Task: estimate the r2SCAN meta-GGA result for trigonal ZnGaAlF6 (space group No. 149).
Answer: constant-volume heat capacity at 50 K 49.5 J/(mol K), constant-volume heat capacity at 100 K 95.4 J/(mol K), constant-volume heat capacity at 200 K 157.5 J/(mol K), constant-volume heat capacity at 298 K 186.3 J/(mol K), constant-volume heat capacity at 600 K 213.3 J/(mol K) and constant-volume heat capacity at 1000 K 220.5 J/(mol K)

When As (R-3m) is measured, the heat capacity is 24.64 J/(mol K).
Task: estimate the r²SCAN+rVV10 result for arsenolamprite (As).
Answer: constant-volume heat capacity at 50 K 8.2 J/(mol K), constant-volume heat capacity at 100 K 15.9 J/(mol K), constant-volume heat capacity at 200 K 21.9 J/(mol K), constant-volume heat capacity at 298 K 23.5 J/(mol K), constant-volume heat capacity at 600 K 24.6 J/(mol K) and constant-volume heat capacity at 1000 K 24.8 J/(mol K)

Q: What does r2SCAN meta-GGA give for orthorhombic V3CP (space group No. 63)?
A: The constant-volume heat capacity at 50 K is 8.5 J/(mol K), the constant-volume heat capacity at 100 K is 38.0 J/(mol K), the constant-volume heat capacity at 200 K is 79.0 J/(mol K), the constant-volume heat capacity at 298 K is 98.0 J/(mol K), the constant-volume heat capacity at 600 K is 116.5 J/(mol K) and the constant-volume heat capacity at 1000 K is 121.5 J/(mol K).

In the lab, AgSCN (C2/c) shows a heat capacity of 63 J/(mol K) (298 K).
Q: What does r2SCAN meta-GGA give for orthorhombic AgSCN?
A: The constant-volume heat capacity at 50 K is 34.0 J/(mol K), the constant-volume heat capacity at 100 K is 53.2 J/(mol K), the constant-volume heat capacity at 200 K is 70.4 J/(mol K), the constant-volume heat capacity at 298 K is 78.8 J/(mol K), the constant-volume heat capacity at 600 K is 88.8 J/(mol K) and the constant-volume heat capacity at 1000 K is 94.0 J/(mol K).

Experiment gives ZnCl2 (phase not stated) a heat capacity of 71.4 J/(mol K) (273 to 373 K, mean over temperature range).
Task: estimate the r²SCAN+rVV10 result for HgI2-type ZnCl2.
Answer: constant-volume heat capacity at 50 K 25.8 J/(mol K), constant-volume heat capacity at 100 K 45.9 J/(mol K), constant-volume heat capacity at 200 K 63.9 J/(mol K), constant-volume heat capacity at 298 K 69.3 J/(mol K), constant-volume heat capacity at 600 K 73.5 J/(mol K) and constant-volume heat capacity at 1000 K 74.4 J/(mol K)

Task: estimate the r2SCAN meta-GGA result for orthorhombic YNiPb (space group No. 62).
Answer: constant-volume heat capacity at 50 K 33.0 J/(mol K), constant-volume heat capacity at 100 K 57.9 J/(mol K), constant-volume heat capacity at 200 K 69.9 J/(mol K), constant-volume heat capacity at 298 K 72.6 J/(mol K), constant-volume heat capacity at 600 K 74.1 J/(mol K) and constant-volume heat capacity at 1000 K 74.7 J/(mol K)

Task: estimate the r2SCAN meta-GGA result for monoclinic ordered In0.125Al0.875N (space group No. 8).
Answer: constant-volume heat capacity at 50 K 1.6 J/(mol K), constant-volume heat capacity at 100 K 7.2 J/(mol K), constant-volume heat capacity at 200 K 20.8 J/(mol K), constant-volume heat capacity at 298 K 31.2 J/(mol K), constant-volume heat capacity at 600 K 43.6 J/(mol K) and constant-volume heat capacity at 1000 K 47.4 J/(mol K)

Task: estimate the r2SCAN meta-GGA result for alpha-Al4SiC4.
Answer: constant-volume heat capacity at 50 K 4.5 J/(mol K), constant-volume heat capacity at 100 K 33.3 J/(mol K), constant-volume heat capacity at 200 K 97.2 J/(mol K), constant-volume heat capacity at 298 K 141.3 J/(mol K), constant-volume heat capacity at 600 K 196.2 J/(mol K) and constant-volume heat capacity at 1000 K 213.3 J/(mol K)

Q: What does r2SCAN meta-GGA give for tetragonal LuCoGa5 (space group No. 123)?
A: The constant-volume heat capacity at 50 K is 54.6 J/(mol K), the constant-volume heat capacity at 100 K is 116.9 J/(mol K), the constant-volume heat capacity at 200 K is 156.1 J/(mol K), the constant-volume heat capacity at 298 K is 165.9 J/(mol K), the constant-volume heat capacity at 600 K is 172.2 J/(mol K) and the constant-volume heat capacity at 1000 K is 173.6 J/(mol K).

Task: estimate the r²SCAN+U result for CoPtF6 (space group P-31c).
Answer: constant-volume heat capacity at 50 K 29.6 J/(mol K), constant-volume heat capacity at 100 K 76.0 J/(mol K), constant-volume heat capacity at 200 K 134.4 J/(mol K), constant-volume heat capacity at 298 K 162.4 J/(mol K), constant-volume heat capacity at 600 K 188.8 J/(mol K) and constant-volume heat capacity at 1000 K 195.2 J/(mol K)

Task: estimate the r2SCAN meta-GGA result for rhombohedral Ca3MoO6 (space group No. 148).
Answer: constant-volume heat capacity at 50 K 21 J/(mol K), constant-volume heat capacity at 100 K 74 J/(mol K), constant-volume heat capacity at 200 K 155 J/(mol K), constant-volume heat capacity at 298 K 195 J/(mol K), constant-volume heat capacity at 600 K 233 J/(mol K) and constant-volume heat capacity at 1000 K 243 J/(mol K)

Task: estimate the r2SCAN meta-GGA result for monoclinic Gd3SbO3 (space group No. 12).
Answer: constant-volume heat capacity at 50 K 48.3 J/(mol K), constant-volume heat capacity at 100 K 93.1 J/(mol K), constant-volume heat capacity at 200 K 136.5 J/(mol K), constant-volume heat capacity at 298 K 154.0 J/(mol K), constant-volume heat capacity at 600 K 168.7 J/(mol K) and constant-volume heat capacity at 1000 K 172.2 J/(mol K)

Task: estimate the r2SCAN meta-GGA result for orthorhombic K2S3O6 (space group No. 62).
Answer: constant-volume heat capacity at 50 K 69 J/(mol K), constant-volume heat capacity at 100 K 118 J/(mol K), constant-volume heat capacity at 200 K 168 J/(mol K), constant-volume heat capacity at 298 K 197 J/(mol K), constant-volume heat capacity at 600 K 242 J/(mol K) and constant-volume heat capacity at 1000 K 261 J/(mol K)

Q: What does r²SCAN+U give for tetragonal Ba2HfVO6 (space group No. 139)?
A: The constant-volume heat capacity at 50 K is 37 J/(mol K), the constant-volume heat capacity at 100 K is 96 J/(mol K), the constant-volume heat capacity at 200 K is 171 J/(mol K), the constant-volume heat capacity at 298 K is 205 J/(mol K), the constant-volume heat capacity at 600 K is 236 J/(mol K) and the constant-volume heat capacity at 1000 K is 244 J/(mol K).

Q: What does r2SCAN meta-GGA give for tetragonal Ba3In2O5Se (space group No. 123)?
A: The constant-volume heat capacity at 50 K is 85 J/(mol K), the constant-volume heat capacity at 100 K is 156 J/(mol K), the constant-volume heat capacity at 200 K is 218 J/(mol K), the constant-volume heat capacity at 298 K is 242 J/(mol K), the constant-volume heat capacity at 600 K is 265 J/(mol K) and the constant-volume heat capacity at 1000 K is 271 J/(mol K).

Q: What does r²SCAN+rVV10 give for monoclinic BiInS (space group No. 12)?
A: The constant-volume heat capacity at 50 K is 33.3 J/(mol K), the constant-volume heat capacity at 100 K is 53.4 J/(mol K), the constant-volume heat capacity at 200 K is 67.5 J/(mol K), the constant-volume heat capacity at 298 K is 71.4 J/(mol K), the constant-volume heat capacity at 600 K is 73.8 J/(mol K) and the constant-volume heat capacity at 1000 K is 74.4 J/(mol K).

Task: estimate the r²SCAN+U result for monoclinic BaCuFeF7 (space group No. 9).
Answer: constant-volume heat capacity at 50 K 49 J/(mol K), constant-volume heat capacity at 100 K 114 J/(mol K), constant-volume heat capacity at 200 K 186 J/(mol K), constant-volume heat capacity at 298 K 215 J/(mol K), constant-volume heat capacity at 600 K 240 J/(mol K) and constant-volume heat capacity at 1000 K 246 J/(mol K)

Q: What does r2SCAN meta-GGA give for trigonal Ca2MgS3 (space group No. 164)?
A: The constant-volume heat capacity at 50 K is 21.6 J/(mol K), the constant-volume heat capacity at 100 K is 76.2 J/(mol K), the constant-volume heat capacity at 200 K is 123.6 J/(mol K), the constant-volume heat capacity at 298 K is 136.8 J/(mol K), the constant-volume heat capacity at 600 K is 146.4 J/(mol K) and the constant-volume heat capacity at 1000 K is 148.2 J/(mol K).

Q: What does r2SCAN meta-GGA give for Ca2Hf3O8 (space group C2/m)?
A: The constant-volume heat capacity at 50 K is 39 J/(mol K), the constant-volume heat capacity at 100 K is 103 J/(mol K), the constant-volume heat capacity at 200 K is 202 J/(mol K), the constant-volume heat capacity at 298 K is 254 J/(mol K), the constant-volume heat capacity at 600 K is 303 J/(mol K) and the constant-volume heat capacity at 1000 K is 316 J/(mol K).

Task: estimate the r2SCAN meta-GGA result for cubic Co3NiSi8 (space group No. 221).
Answer: constant-volume heat capacity at 50 K 19 J/(mol K), constant-volume heat capacity at 100 K 90 J/(mol K), constant-volume heat capacity at 200 K 205 J/(mol K), constant-volume heat capacity at 298 K 251 J/(mol K), constant-volume heat capacity at 600 K 286 J/(mol K) and constant-volume heat capacity at 1000 K 294 J/(mol K)

Task: estimate the r2SCAN meta-GGA result for rhombohedral ordered Mg0.5Zn0.5Se0.5S0.5 (space group No. 160).
Answer: constant-volume heat capacity at 50 K 12.4 J/(mol K), constant-volume heat capacity at 100 K 27.2 J/(mol K), constant-volume heat capacity at 200 K 41.0 J/(mol K), constant-volume heat capacity at 298 K 45.4 J/(mol K), constant-volume heat capacity at 600 K 48.8 J/(mol K) and constant-volume heat capacity at 1000 K 49.4 J/(mol K)

Task: estimate the r²SCAN+U result for Ti3V2O9 (space group C2/c).
Answer: constant-volume heat capacity at 50 K 18 J/(mol K), constant-volume heat capacity at 100 K 78 J/(mol K), constant-volume heat capacity at 200 K 196 J/(mol K), constant-volume heat capacity at 298 K 259 J/(mol K), constant-volume heat capacity at 600 K 322 J/(mol K) and constant-volume heat capacity at 1000 K 339 J/(mol K)

Q: What does r2SCAN meta-GGA give for orthorhombic In2GeS4 (space group No. 62)?
A: The constant-volume heat capacity at 50 K is 50.4 J/(mol K), the constant-volume heat capacity at 100 K is 101.5 J/(mol K), the constant-volume heat capacity at 200 K is 147.7 J/(mol K), the constant-volume heat capacity at 298 K is 161.0 J/(mol K), the constant-volume heat capacity at 600 K is 170.8 J/(mol K) and the constant-volume heat capacity at 1000 K is 173.6 J/(mol K).

Q: What does r2SCAN meta-GGA give for monoclinic CaGeO3 (space group No. 15)?
A: The constant-volume heat capacity at 50 K is 13.5 J/(mol K), the constant-volume heat capacity at 100 K is 39.5 J/(mol K), the constant-volume heat capacity at 200 K is 75.0 J/(mol K), the constant-volume heat capacity at 298 K is 93.5 J/(mol K), the constant-volume heat capacity at 600 K is 114.5 J/(mol K) and the constant-volume heat capacity at 1000 K is 120.5 J/(mol K).